First-principles data

## Ba₄Mg(CN₂)₄F₂ in P2₁/c, #14, temp. 300 K
DFT (r2SCAN) results
lattice thermal conductivity at a grain size of 100 nm: 1.2 W m-1 K-1
CV/V: 2.02 MJ/(m³ K)